DFT results

1. cubic TaMnRuRh (100) surface (space group F-43m, No. 216), RuRh termination above TaMn and, on the other side, TaMn termination above RuRh: r²SCAN γ_avg 2.94 J/m^2, directionally averaged mean tensile surface stress f 2.5 N/m
2. monoclinic MgInSi (space group P2₁/m, No. 11): r²SCAN d_NN(Si–Si) 2.38 Å, NN In–Si separation 2.70 Å, NN Mg–Si separation 2.74 Å
3. monoclinic PtGeO₄ (space group C2/m, No. 12), at 600 K: r²SCAN+rVV10 50% thermal conductivity accumulation frequency at 100 nm grain size 106 cm⁻¹, 90% thermal conductivity accumulation frequency at 100 nm grain size 243 cm⁻¹
4. cubic manganese aluminum oxide (space group Fd-3m, No. 227), temperature: 300: Boltzmann equation in PET-OMat, on a structure that the potential relaxed and DFT didn't wave-like tunneling fraction of κ_L at 300 K from the Boltzmann transport equation with a machine learning potential 7.00 %, fractional four-phonon scattering rate Γ_4/Γ_tot of heat-carrying phonons at 300 K from the Boltzmann transport equation (BTE) using an ML interatomic potential 3.0 %, mean free path above which phonons carry half of the heat at 300 K (Boltzmann transport, machine-learned potential) 34.2 nm, BTE-calculated a-axis lattice thermal conductivity κ_L at T = 300 K using a machine learning potential (MLP) 13.06 W m-1 K-1, κ_L along b at 300 K (BTE, MLIP) 13.06 W m-1 K-1, κ_ph ∥ c (300 K, BTE, ML potential) 13.06 W m-1 K-1
5. GaN₀.₀₂₂Sb₀.₉₇₈ (space group F-43m, No. 216), random solid solution: r²SCAN+rVV10 mean nearest-neighbour Ga–Sb distance 2.64 Å, mean nearest-neighbour Ga–N distance 2.06 Å
6. orthorhombic Au₁₄ZnGa (space group Cmmm, No. 65): r²SCAN PDOS(E_F) of gold 5d orbitals per eV per atom of Au 0.11, PDOS(E_F) of zinc 3d orbitals per eV per atom of Zn 0.004, PDOS(E_F) of gallium 4s orbitals per eV per atom of Ga 0.14, PDOS(E_F) of gallium 4p orbitals per eV per atom of Ga 0.54
7. hexagonal ScMgZn₂ (space group P6₃/mmc, No. 194): r²SCAN electronic density of states at the Fermi level N(E_F) 0.34 per eV per atom
8. Sr2Bi3 (space group Immm): r²SCAN+rVV10 d_NN(Bi–Bi) 3.23 Å, NN Sr–Bi separation 3.49 Å
9. cubic ZnPt(CN)₆ (space group Fm-3m, No. 225): r²SCAN energy above hull (E_hull) 391 meV per atom, E_coh 5.53 eV atom⁻¹, density ρ 2.34 g/cm3, formation energy with SOC 0.291 eV atom⁻¹
10. B5P2As2Sb (space group Imm2): GGA-PBEsol (remark: without LO-TO splitting) highest phonon wavenumber at q = 0 (without LO–TO splitting) 766 cm⁻¹
11. CoNi3GeSi3 (space group R3), -1.5% biaxial strain in the (0001) plane: r²SCAN+rVV10 near-Fermi-level density of states (DOS, window half-width ≈ 0.2 eV) 0.309 states/eV per atom, total energy per atom referenced to zero strain 5.232 meV per atom, avg. in-plane stress (+ = tension) -5.121 GPa
12. orthorhombic Ba₃SrS₄ (space group Cmmm, No. 65), at 300 K: r²SCAN+rVV10 phononic part of the thermal conductivity for heat flow along the crystallographic a axis 5.5 W m-1 K-1, b-axis lattice thermal conductivity 4.8 W m-1 K-1, κ_ph ∥ c 5.9 W m-1 K-1
13. monoclinic Fe₂Ni₅Rh₅ (space group C2/m, No. 12): r²SCAN PDOS(E_F) of iron 3d orbitals per eV per atom of Fe 0.44, PDOS(E_F) of nickel 3d orbitals per eV per atom of Ni 0.74, PDOS(E_F) of rhodium 4d orbitals per eV per atom of Rh 0.83
14. tetragonal Sc₅Cu₂Te (space group I4/mcm, No. 140): r²SCAN NN Sc–Cu separation 2.69 Å, NN Sc–Te separation 2.97 Å
15. cubic Mg₃NF₃ (space group Pm-3m, No. 221): r²SCAN first moment of the normalized magnesium partial phonon density of states 326 cm⁻¹, first moment of the normalized nitrogen partial phonon density of states 557 cm⁻¹, first moment of the normalized fluorine partial phonon density of states 275 cm⁻¹
16. trigonal CaMgMnN₂ (space group P-3m1, No. 164): r²SCAN cell volume per atom 12.9 A^3/atom
17. trigonal Sc₂CH₂ (space group P-3m1, No. 164), +1% biaxial strain in the (0001) plane: PET-OMat-S (machine-learned potential) lowest ω_opt(Γ) (< 0 if imaginary) 197.3 cm⁻¹
18. tri-α-PbO2-type zinc tantalate: r²SCAN NN Ta–O separation 1.93 Å, NN Zn–O separation 1.97 Å
19. rhombohedral Co₃Ni₄ (space group R3, No. 146): OFR2 net spin moment 1.07 μB/atom
20. trigonal CaTaSbO₆ (space group P-31c, No. 163): r²SCAN cell volume per atom 13.4 A^3/atom
21. monoclinic strontium selenate (space group P2₁/c, No. 14), Na substitutional on Sr: r²SCAN with HSE06 band edges photoluminescence linewidth at 300 K for recombination of a conduction-band electron with the defect in charge state 0 0.75 eV
22. orthorhombic strontium dioxide (space group Cmcm, No. 63), +2% biaxial strain in the (001) plane, other dimensions held: r²SCAN calculated E_g^dir 3.241 eV
23. hexagonal RbTaSi₃O₉ (space group P-6c2, No. 188): r²SCAN abs(C_Q) for Ta 552 MHz, max. NQR freq. (Ta) 118 MHz, V_zz at the Si nucleus 2.16 ×10²¹ V/m², quadrupole asymmetry parameter for silicon 0.17
24. hexagonal Y₃PdNiCuAl₃ (space group P-6, No. 174): PET-OMat-S (machine-learned potential) C44 51.44 GPa, Poisson's ratio (Hill) 0.361, longitudinal sound speed in the polycrystalline material 4.652 km s⁻¹, aggregate shear-wave velocity V_S 2.172 km s⁻¹, θ_D from the mean sound velocity 271.9 K
25. monoclinic Y₈CuAg₂ (space group Cm, No. 8): r²SCAN cell volume per atom 28.4 A^3/atom
26. tetragonal HfMnAu₄ (space group P4/mmm, No. 123): r²SCAN + SOC orbital moment μ_L of Hf for spins parallel to the c axis 0.002 μ_B
27. orthorhombic Ba₈InGa₂ (space group Imm2, No. 44): r²SCAN electronic density of states at the Fermi level N(E_F) 0.64 per eV per atom
28. monoclinic La₄CoPdI₂ (space group P2/m, No. 10): r²SCAN+rVV10 λ at the reflectance dip 610 nm, dip reflectance 32 %
29. monoclinic dirubidium molybdate: r²SCAN energy above hull (E_hull) 0.0 meV per atom, E_coh 4.92 eV atom⁻¹, density ρ 3.88 g/cm3 [measured: density = 3.85 g/cm³]
30. orthorhombic BaAgAuSe₂ (space group Cmme, No. 67): r²SCAN+rVV10 V_zz at the Ag nucleus -2.11 ×10²¹ V/m², quadrupole asymmetry parameter for silver 0.81, V_zz at the Ba nucleus 1.13 ×10²¹ V/m², abs(C_Q) for Ba 6.43 MHz, max. NQR freq. (Ba) 3.22 MHz
31. tetragonal LaYRh₂ (space group P4/mmm, No. 123): r²SCAN electronic density of states at the Fermi level N(E_F) 0.53 per eV per atom
32. V2O3F3 (space group P1): r²SCAN+U bulk modulus divided by modulus of rigidity 0.64, longitudinal wave speed c_L 5.05 km s⁻¹, sound velocity v_T (shear mode) 3.59 km s⁻¹, v_m 3.89 km s⁻¹, Debye temp. 499 K, minimum lattice thermal conductivity κ_min 1.3 W m-1 K-1